Simulation summary

Crystal	Symmetry	Theory	Result
Co3AlGe2	P6/mmm, hexagonal	DFT (LDA)	conventional cell volume 78.69 Å³; number of atoms in the cell 6
LaTiO2Te	P4/mmm	DFT (PBE)	conventional cell volume 94.58 Å³; number of formula units Z 1
ZnBeMgTe3	Imm2, orthorhombic	MACE-MPA-0 (machine-learned potential)	volume of the unit cell 346.0 Å³; number of formula units Z 2
KNaCu2TeSe	C2/m	PET-OMAD-S+D3(BJ) (machine-learned potential)	cell volume 520.8 Å³; number of atoms in the cell 24